Calculated properties

Within DFT-r2SCAN, AgPd4Sr (F-43m, No. 216) is found to have a cell volume (Z = 4) of 442.4 Å³ and a volume per atom of 18.43 Å³. InZnAgLi (F-43m, No. 216) was studied in r²SCAN+SOC, where its cell volume (Z = 4) equals 271.6 Å³. Within r²SCAN+U, PuRb2I4Br2 (C2/m, No. 12) is found to have a cell volume of 776.7 Å³, a number of formula units Z of 2 and a volume per atom of 43.15 Å³. Within rVV10, Ga2NP (P-6m2) is found to have a cell volume of 83.33 Å³ and a number of formula units Z of 1. SnGd2O5 (C2/m, No. 12) was studied in r²SCAN+rVV10, where its cell volume equals 455.0 Å³, its number of formula units Z equals 4 and its volume per atom equals 14.22 Å³. IrOs4Ta2HfB2 (P4/mbm, No. 127) was studied in DFT-PBE, where its cell volume (Z = 2) equals 279.4 Å³ and its volume per atom equals 13.97 Å³. Al5GaN4P2 (P3m1, No. 156) was studied in PET-OMAD-S (machine-learned potential), where its cell volume equals 159.1 Å³, its number of formula units Z equals 1 and its volume per atom equals 13.26 Å³. Within DFT-PBEsol, Ca2MgS3 (Immm, No. 71) is found to have a cell volume of 248.9 Å³ and a number of formula units Z of 2. Within DFT-r2SCAN, Ir2Ru (Immm, No. 71) is found to have a cell volume of 83.76 Å³, a number of atoms in the cell of 6 and a volume per atom of 13.96 Å³. Within DFT-PBE, Pb4AgO4Cl (P4/n, No. 85) is found to have a cell volume (20 atoms) of 478.4 Å³ and a volume per atom of 23.92 Å³. MoFeO3 (R3c, No. 161) was studied in r²SCAN+U, where its cell volume (hexagonal axes, 30 atoms) equals 333.9 Å³ and its volume per atom equals 11.13 Å³. Within PBE+D3, A15 Ti3Ir (Pm-3n) is found to have a cell volume of 121.0 Å³ and a number of formula units Z of 2. Within DFT-r2SCAN, Sc4BiS2 (Cmcm) is found to have a cell volume (Z = 4) of 583.8 Å³. Within AM05, BiHgRbBr3Cl3 (P1, No. 1) is found to have a cell volume (9 atoms) of 340.1 Å³. AgCu2Au (P4/mmm, No. 123) was studied in DFT (LDA), where its cell volume equals 54.78 Å³ and its number of formula units Z equals 1. Within DFT-r2SCAN, Ni5GeSi (P4/mmm, No. 123) is found to have a cell volume of 80.29 Å³ and a number of atoms in the cell of 7.